G0W0 from r2SCAN gives CaGeO3 wollastonite in P-1 a calculated direct–fundamental quasiparticle gap difference (G₀W₀, electron–hole interaction neglected) of 0.15 eV.